{"compound": "C6H4N3NaO3S", "space_group": "P2_1/c, no. 14", "method": "r2SCAN+rVV10", "electric field gradient Vzz at Na [×10²¹ V/m²]": 0.34, "(Vxx − Vyy)/Vzz at the Na site": 0.04, "magnitude of the Na quadrupole coupling constant [MHz]": 0.847, "highest NQR transition frequency for Na [MHz]": 0.424, "electric field gradient Vzz at S [×10²¹ V/m²]": -1.63, "(Vxx − Vyy)/Vzz at the S site": 0.85}
{"compound": "SrBiBSe4", "space_group": "C2/m", "method": "r2SCAN+rVV10", "magnitude of the Bi quadrupole coupling constant [MHz]": 400, "highest NQR transition frequency for Bi [MHz]": 65.3, "electric field gradient Vzz at B [×10²¹ V/m²]": 2.72, "(Vxx − Vyy)/Vzz at the B site": 0.01, "magnitude of the B quadrupole coupling constant [MHz]": 2.67, "highest NQR transition frequency for B [MHz]": 1.34}
{"compound": "Mg2Pt4Pd2B", "space_group": "I4/mmm, no. 139", "method": "SCAN", "density of states N(E) averaged over approximately EF ± 0.2 eV [states/eV per atom]": 0.477}
{"compound": "B2 IrGa", "method": "DFT-r2SCAN", "avg. Bader charge (Ir) [e]": -0.88, "avg. Bader charge (Ga) [e]": 0.88}